DFT results

- monoclinic Ir2La4Ru in C2/m, 193Ir Mössbauer spectrum: DFT (r2SCAN) Ir Mössbauer isomer shift with respect to iridium metal 2.10 mm/s
- hexagonal Al3CuHf3Ir2 in P-62m, 193Ir Mössbauer spectrum: DFT (r2SCAN) Ir Mössbauer isomer shift with respect to iridium metal 1.58 mm/s
- hexagonal In3IrSc3Sn2 in P-62m, 193Ir Mössbauer spectrum: DFT (r2SCAN) Ir Mössbauer isomer shift with respect to iridium metal 0.35 mm/s
- cubic IrTiVW in F-43m, 193Ir Mössbauer spectrum: DFT (r2SCAN) Ir Mössbauer isomer shift with respect to iridium metal 1.53 mm/s, quadrupole splitting (QS) at the Ir site 0.00 mm/s
- rhombohedral Ir2Ta3Ti3 in R32, 193Ir Mössbauer spectrum: DFT (r2SCAN) Ir Mössbauer isomer shift with respect to iridium metal 1.77 mm/s
- rhombohedral IrLa2Rh3 in R-3m, 193Ir Mössbauer spectrum: DFT (r2SCAN) Ir Mössbauer isomer shift with respect to iridium metal 1.41 mm/s